Computed values

r2SCAN predicts that trimanganese silicide [No. 194] has a formation energy of -0.21 eV/atom. When Mn3Si (cubic, Fm-3m) is measured, the formation enthalpy is -110.5 kJ/mol (298 K).
r2SCAN gives Ni4DyB [No. 191] an absorption of a small sphere in water (400 to 700 nm) of 16 μm²/μm³ and an absorption of a small sphere in water (700 to 1350 nm) of 4.4 μm²/μm³.
r2SCAN+rVV10 gives Bi2AuAs [No. 160] a unscreened plasma energy of free electrons of 6.13 eV, a least unscreened plasma energy over polarisations of 5.55 eV, a lowest plasmon of 14.46 eV, a plasmonic quality −ε1/ε2 at 633 nm of 0.88, a sunlight absorbed by an opaque piece of 22 % and a daylight through a 10 nm film of 13 %.
r2SCAN predicts that AgTeO4 [No. 29] has an electrons per atom (filled shells, Ag 4d) of 9.4, a band centre from the valence band top (filled shells, Ag 4d) of -3.01 eV, an electrons per atom (filled shells, Te 5s) of 0.7, a band centre from the valence band top (filled shells, Te 5s) of -10.81 eV, an electrons per atom (filled shells, Te 5p) of 1.3 and a band centre from the valence band top (filled shells, Te 5p) of -6.75 eV.
r2SCAN gives B19 PtV [No. 51] (300 K) a cubic forces at classical thermal displacements percent of harmonic of 14, a four phonon percent of heat carrying phonons scattering of 6 and a tunnelling percent of conductivity of 0.00.
r2SCAN+rVV10 with HSE06 band edges gives F-43m BN(110) contacted by P63/mmc Ta2AlC(0001) (remark: this method failed a lab check: a barrier's change between two metals on one substrate) an electron barrier of 3.18 eV and a hole barrier of 2.61 eV.
HSE06 predicts that interstitial Si in olivine-type Mg2SiS4 [Pnma] has a transition level above valence band (+4/+2) of 1.17 eV, a transition level below conduction band (+4/+2) of 2.85 eV, a transition level above valence band (+2/0) of 2.03 eV, a transition level below conduction band (+2/0) of 2.00 eV, a transition level above valence band (0/-1) of 2.95 eV and a transition level below conduction band (0/-1) of 1.08 eV.
r2SCAN predicts that CoMn2Po [No. 129] has a largest atomic moment of 3.68 μB, a magnetisation of 1.27 T, a size of the spin polarisation at Fermi level of 100 % and a lead of parallel spins over the best other order of 9.4 meV per magnetic atom.
r2SCAN+D3(BJ) gives Sn substituting for In (site 1 of 4) in In2SeS [P63mc] (1 in 24) a substitution energy of 1.56 eV.
r2SCAN gives Cu2Y2B2CN [No. 99] a mean Bader basin volume (Y) of 13.2 Å³, a mean Bader basin volume (Cu) of 12.6 Å³, a mean Bader basin volume (B) of 7.7 Å³, a mean Bader basin volume (C) of 16.4 Å³ and a mean Bader basin volume (N) of 14.4 Å³.
r2SCAN+rVV10 predicts that C20H24N4O8 [No. 2] has an electrons per atom (filled shells, N 2p) of 3.6 and a band centre from the valence band top (filled shells, N 2p) of -6.22 eV.
r2SCAN50 gives Ga4P3Bi [No. 215] a theoretical band gap of 2.59 eV.
r2SCAN predicts that Bi2Ni4Hf3Sb2 [No. 121] (600 K) has a lattice thermal conductivity within one 100 nm grain (a) of 2.5 W/(m K), a lattice thermal conductivity within one 100 nm grain (b) of 2.5 W/(m K) and a lattice thermal conductivity within one 100 nm grain (c) of 2.3 W/(m K).
r2SCAN gives P3-VNaS2 a Curie Weiss temperature of -162 K.
HSE06 gives lutetium(III) hydroxide [No. 148] a theoretical least direct gap of 6.66 eV, a theoretical band gap with spin-orbit coupling of 6.56 eV and a theoretical least direct gap with spin-orbit coupling of 6.62 eV.
r2SCAN+U gives NiMg30SrO32 [No. 123] an electron mass (along c) of 22 m_e.
r2SCAN+rVV10 predicts that ML SnSe contacted by TiN(110) (remark: the sheet didn't stay whole) has a unrelaxed work of separation of 3.224 J/m², a work function of the contact of 3.053 eV and a change of vacuum level on adding the sheet of 1.601 eV.
r2SCAN+U predicts that copper(I) chromite [No. 194] has a bulk over shear modulus of 2.85, a longitudinal sound speed of 6.73 km/s, a transverse sound speed of 3.29 km/s, a mean sound speed of 3.70 km/s, a Debye temperature of 496 K and a minimum lattice thermal conductivity of 1.5 W/(m K).
r2SCAN predicts that Pd6Ca2Te [No. 12] has a field gradient Vzz (Ca) of 0.84 ×10²¹ V/m², a field gradient's asymmetry (Ca) of 0.06, a quadrupole coupling size (Ca) of 0.830 MHz, a highest NQR line (Ca) of 0.178 MHz, a field gradient Vzz (Te) of -3.43 ×10²¹ V/m² and a field gradient's asymmetry (Te) of 0.37.
r2SCAN+rVV10 and r2SCAN gives silver(I) iodide [No. 216] (remark: signs depend on the cell's orientation) a piezoelectric strain coefficient (d14) of 35.7 pC/N.
r2SCAN gives CdBiF6 [No. 163] a nearest neighbours (Bi–F) of 2.14 Å and a nearest neighbours (Cd–F) of 2.21 Å.
HSE06 gives Zn4SeTe3 [No. 123] (remark: without LO-TO splitting) a highest zone-center phonon of 147 cm-1.
r2SCAN gives InIrTi2 [No. 123] an electrons per atom (filled shells, Ti 3d) of 2.9, a band centre from the Fermi level (filled shells, Ti 3d) of -1.92 eV, an electrons per atom (filled shells, Ir 5d) of 7.9, a band centre from the Fermi level (filled shells, Ir 5d) of -3.50 eV, an electrons per atom (filled shells, In 5s) of 1.1 and a band centre from the Fermi level (filled shells, In 5s) of -6.26 eV.
r2SCAN+D3(BJ) predicts that Al2SeS [No. 160] has an electron effective mass of 0.50 m_e.